crystal; symmetry; method; result
LiMgPdP; F-43m; r2SCAN meta-GGA; conventional cell volume (Z = 4) 235.7 Å³
V3AuC2; P63/mmc; r2SCAN meta-GGA; "conventional cell volume (12 atoms) 135.6 Å³; volume per atom 11.30 Å³"
BaHfV2O8; P-3m1; vdW-DF-C09; conventional cell volume (Z = 1) 197.0 Å³
CaAu; Cmcm; r2SCAN meta-GGA; "conventional cell volume 201.7 Å³; number of atoms in the cell 8; volume per atom 25.21 Å³"
Ba2SrInO; P4/mmm; MS-PBEl; "conventional cell volume 161.9 Å³; number of formula units Z 1"
SbTe2; P-3m1; rev-vdW-DF2; "conventional cell volume (3 atoms) 95.58 Å³; volume per atom 31.86 Å³"
rutile SnO2; P42/mnm; PET-MAD-S 1.6+D3(BJ) (machine-learned potential); "conventional cell volume (6 atoms) 72.02 Å³; volume per atom 12.00 Å³"
RuV2NbO8; Cmmm; SevenNet-0 (machine-learned potential); "conventional cell volume (24 atoms) 265.7 Å³; volume per atom 11.07 Å³"
KMn2Ta2N5; Cmc21; r²SCAN+rVV10; conventional cell volume (40 atoms) 584.0 Å³
IrNi3Si4; Pm; DFT-LDA; conventional cell volume (Z = 1) 97.69 Å³
HfWSe8; P422; DFT (PBE); "conventional cell volume (Z = 1) 233.7 Å³; volume per atom 23.37 Å³"
Pb2SeSO6; Pm; DFT (PBEsol); "conventional cell volume 150.2 Å³; number of atoms in the cell 10"
KLi2P; Pmmn; r²SCAN+rVV10; conventional cell volume (Z = 2) 171.0 Å³
Hf4Pt3NiGe4; R3m; DFT (PBEsol); "conventional cell volume (hexagonal axes) 660.2 Å³; number of formula units Z 3"
Ba2ZrSnO6; I4/m; vdW-DF-cx; "conventional cell volume 291.9 Å³; number of formula units Z 2"
MgBe2Se3; Cc; r2SCAN meta-GGA; "conventional cell volume 478.1 Å³; number of atoms in the cell 24"
Ba3CaRu2O9; P63/mmc; r2SCAN meta-GGA; "conventional cell volume 440.7 Å³; number of atoms in the cell 30; volume per atom 14.69 Å³"
MnCoB2; Pmc21; r2SCAN meta-GGA; "conventional cell volume 64.16 Å³; number of atoms in the cell 8; volume per atom 8.020 Å³"
Al3NP2; Imm2; r2SCAN meta-GGA; conventional cell volume (Z = 2) 197.5 Å³
defect chalcopyrite HgAl2Se4; I-4; PBEsol+D3; conventional cell volume (14 atoms) 349.2 Å³
CoCu5Sn6; R-3; SevenNet-l3i5 (machine-learned potential); conventional cell volume (hexagonal axes, Z = 3) 677.1 Å³
CaAuAs; P63/mmc; DFT (PBE); conventional cell volume (6 atoms) 137.6 Å³
K5In4I9; I4/mmm; r²SCAN+rVV10; "conventional cell volume 1509 Å³; number of atoms in the cell 36"
Mo3ReSe8; Pmm2; r²SCAN+rVV10; "conventional cell volume 247.5 Å³; number of atoms in the cell 12"